Computed values

When BLaPt2 (P6222) is calculated with DFT (r2SCAN), the La 5d contribution to N(E_F) in states per eV per La atom is 0.40, the La 4f contribution to N(E_F) in states per eV per La atom is 0.036, the Pt 5d contribution to N(E_F) in states per eV per Pt atom is 0.12 and the B 2p contribution to N(E_F) in states per eV per B atom is 0.20.
We ran DFT (r2SCAN) on Cu2RuSc3 (P4/mmm) and found that its imaginary dielectric function ε_2 (interband only) at 3 eV is 8.1 and its imaginary dielectric function ε_2 (interband only) at 5 eV is 9.2.
When Al2Ni9Si (P4/mmm) (under an applied pressure of 6 GPa) is calculated with DFT (LDA), the density of states N(E) averaged over approximately E_F ± 0.4 eV is 0.936 states/eV per atom.
We ran DFT (r2SCAN) on Nb2Rh5V (Pbam) and found that its 4d orbital population per Nb atom (occupied states) is 4.1, its occupied Nb 4d band center relative to the Fermi level is -3.26 eV, its 3d orbital population per V atom (occupied states) is 3.7, its occupied V 3d band center relative to the Fermi level is -1.96 eV, its 4d orbital population per Rh atom (occupied states) is 8.2 and its occupied Rh 4d band center relative to the Fermi level is -3.16 eV.
When H8LaPu2 (Immm) is calculated with hybrid DFT (HSE06), the theoretical VBM–CBM gap is 0.0 eV.
When the junction between Ga0.625In0.375As and Ga0.375In0.625As, pseudomorphic on Ga0.375In0.625As(001) is calculated with HSE06 + SOC, the conduction band offset E_c(Ga0.375In0.625As) − E_c(Ga0.625In0.375As) is -0.071 eV, the valence band offset E_v(Ga0.625In0.375As) − E_v(Ga0.375In0.625As) is 0.072 eV, the theoretical bandgap of Ga0.625In0.375As is 0.520 eV and the theoretical bandgap of Ga0.375In0.625As is 0.520 eV.
We ran r²SCAN + SOC on valence-band holes in ordered Cd0.5Zn0.5O (P-4m2) (remark: The undoped crystal's own electrons and holes change the coefficient by 10 μV/K or more up to 10¹⁹ per cm³ at 600 K and up to 10²⁰ at 900 K, and the second set's often at heavier doping and lower temperature too. Those values, of which some even have their sign reversed, hang on the gap, and on giving electrons and holes the same relaxation time. r2SCAN usually makes a gap too narrow. HSE06 gives these bands a gap of 1.44 eV) and found that its (PF/τ)_max (300 K, abs(S) ≥ 100 μV/K) is 14 ×10¹⁰ W/(m K² s).
We ran DFT (r2SCAN) on H4MgRb2 (Pnma) and found that its Fröhlich α (holes) is 7.85 and its mean polar LO phonon energy is 54 meV.
We ran hybrid DFT (HSE06) on the (10-2) surface of K2Na2IrO4 (P21/c) (ending in K over Na, from the bulk band edges) and found that its surface electron affinity (EA) is 1.0 eV.
We ran GFN1-xTB (tight binding) on an aluminum dopant on a tin site in ordered Sn0.1Ge0.9 (I-4m2) (1 out of 5) and found that its density of states N(E) averaged over approximately E_F ± 0.4 eV is 0.123 states/eV per atom.
When TiCuGaGe (Pmmm) is calculated with DFT (r2SCAN), the bulk elastic modulus is 128 GPa.
We ran Boltzmann equation in PET-MAD, on a structure that the potential relaxed and DFT didn't on Cu2MgO4Pt (P2/c) (temperature: 300) and found that its coherence (tunnelling) conductivity normalised to total κ_L at 300 K (BTE, MLIP force constants) is 0.85 %, its relative contribution of four-phonon processes to the scattering of heat-carrying modes at 300 K, from the Boltzmann transport equation with a machine-learned potential is 11.8 %, its κ-weighted median phonon MFP (MLIP, BTE, 300 K) is 138.7 nm, its BTE-calculated a-axis lattice thermal conductivity κ_L at T = 300 K using a machine learning potential (MLP) is 31.76 W m⁻¹ K⁻¹, its κ_L along b at 300 K (BTE, MLIP) is 15.09 W m⁻¹ K⁻¹ and its c-axis κ_lat at 300 K from Boltzmann transport with a machine-learned force field is 20.81 W m⁻¹ K⁻¹.
We ran DFT (r2SCAN) on In3Mg3NiPt2 (P-62m) and found that its width of the hyperbolic region is 0.00 eV and its average interband dielectric loss factor ε″ over the 800–2500 nm band is 46.
We ran HSE06+BSE on AuLaO3 (Ama2) (remark: doubtful) and found that its lowest direct exciton binding energy is 1.213 eV and its energy of the first bright exciton is 2.886 eV.
We ran MS2 on Cu2MgSSe3Si (Cm) and found that its hole effective mass (harmonic mean over directions) is 0.540 m_e.
When CB electrons in Se2Zr (R-3m) is calculated with HSE06 + SOC, the S (300 K, doping 1e+18 cm⁻³) is -522 μV K⁻¹, the S (300 K, doping 1e+19 cm⁻³) is -326 μV K⁻¹, the S (300 K, doping 1e+20 cm⁻³) is -146 μV K⁻¹ and the S (300 K, doping 1e+21 cm⁻³) is -41 μV K⁻¹.
When CoIrVW (Pmmm) is calculated with DFT (r2SCAN), the critical temperature for antiferromagnetic order is 175 K and the magnetic transition temperature from mean-field theory (MFT) is 285 K.
We ran DFT (r2SCAN) on AuInSr (P-62m) and found that its density of states at the Fermi energy is 0.53 per eV per atom.
We ran r²SCAN+rVV10 on Al2Cl8Mg (C2/c) and found that its electric field gradient V_zz at Mg is -0.27 ×10²¹ V/m², its η_Q(Mg) is 0.20, its magnitude of the Mg quadrupole coupling constant is 1.31 MHz, its frequency of the uppermost Mg NQR line is 0.391 MHz, its electric field gradient V_zz at Al is -1.77 ×10²¹ V/m² and its η_Q(Al) is 0.43.
We ran HSE12 on η-N2Ti3 (R-3m) (under an applied pressure of 10 GPa) and found that its theoretical VBM–CBM gap is 0.0 eV.
We ran r²SCAN+rVV10 and r²SCAN on Cs2S5 (P212121) and found that its maximum longitudinal piezoelectric stress coefficient is 0.01 C/m2, its magnitude of the piezoelectric charge constant under hydrostatic pressure is 0.0 pC/N, its max. thickness-mode k² is 0.0 %, its maximum thickness-shear-mode (TSM) coupling coefficient k² is 0.4 %, its thin-film piezo coefficient e31f (max.) is 0.09 C/m2 and its largest piezoelectric energy harvesting (PEH) figure of merit is 0.13 GPa.
We ran SCAN+rVV10 on Br2CaClNa(100) (Cmcm) (8.2 Å thick film) and found that its surface electron affinity (EA) is 2.3 eV.
When Rb3Ac2PuSe6 (C2/m) is calculated with hybrid DFT (HSE06), the theoretical smallest direct gap is 2.94 eV.
When delafossite CoO2Pt is calculated with r²SCAN+U, the 3d orbital population per Co atom (occupied states) is 7.2, the occupied Co 3d band center relative to the Fermi level is -3.93 eV, the 5d orbital population per Pt atom (occupied states) is 8.6, the occupied Pt 5d band center relative to the Fermi level is -3.37 eV, the 2p orbital population per O atom (occupied states) is 4.9 and the occupied O 2p band center relative to the Fermi level is -6.27 eV.